Ba₂C₄N₄O₄ in P1̄, No. 2, temperature: 300 K by r²SCAN -> lattice thermal conductivity at a grain size of 100 nm 0.86 W/mK, lattice heat diffusivity 0.55 mm²/s, CV 1.79 MJ/(m³ K)